Computed values

NbV2Pt (space group P42/mmc, No. 131) by r²SCAN -> states at Fermi level with spin-orbit coupling 0.90 per eV per atom, cohesive energy with spin-orbit coupling 5.63 eV/atom
Fe2Pd6Sb (space group Fmmm, No. 69) by r²SCAN -> states at Fermi level with spin-orbit coupling 0.39 per eV per atom
Mn2TaAl (space group P4/mmm) by r²SCAN -> states at Fermi level with spin-orbit coupling 0.59 per eV per atom, cohesive energy with spin-orbit coupling 4.55 eV/atom
Ba4Sn9Bi3 (space group P63/mmc, No. 194) by r²SCAN -> states at Fermi level with spin-orbit coupling 0.47 per eV per atom
Pr2Pt2In (space group P4/mbm) by r²SCAN -> states at Fermi level with spin-orbit coupling 0.63 per eV per atom
CaPdAu3 (space group Cmcm, No. 63) by r²SCAN -> states at Fermi level with spin-orbit coupling 0.35 per eV per atom
TiNb2Te4 (space group C2/m, No. 12) by r²SCAN -> states at Fermi level with spin-orbit coupling 0.48 per eV per atom
Ag2Au5Al (space group Pbam, No. 55) by r²SCAN -> states at Fermi level with spin-orbit coupling 0.29 per eV per atom
WFe5Al4 (space group P4/mmm, No. 123) by r²SCAN -> states at Fermi level with spin-orbit coupling 0.52 per eV per atom, cohesive energy with spin-orbit coupling 4.63 eV/atom
Ca2Au3Ga4Al (space group P-4m2, No. 115) by r²SCAN -> states at Fermi level with spin-orbit coupling 0.39 per eV per atom
EuNiIO6 (space group P312, No. 149) by r²SCAN -> states at Fermi level with spin-orbit coupling 0.34 per eV per atom
Rh4Sn3Bi (space group Pm, No. 6) by r²SCAN -> states at Fermi level with spin-orbit coupling 0.44 per eV per atom
ScTaPt6 (space group P4/mmm, No. 123) by r²SCAN -> states at Fermi level with spin-orbit coupling 0.09 per eV per atom, cohesive energy with spin-orbit coupling 6.23 eV/atom
Nb6W5Al (space group Immm, No. 71) by r²SCAN -> states at Fermi level with spin-orbit coupling 0.57 per eV per atom, cohesive energy with spin-orbit coupling 6.71 eV/atom
Ir3ZnAl2 (space group P4/mmm, No. 123) by r²SCAN -> states at Fermi level with spin-orbit coupling 0.17 per eV per atom, cohesive energy with spin-orbit coupling 5.43 eV/atom
TaTe3 (space group Cmcm, No. 63) by r2SCAN+rVV10 -> states at Fermi level with spin-orbit coupling 0.43 per eV per atom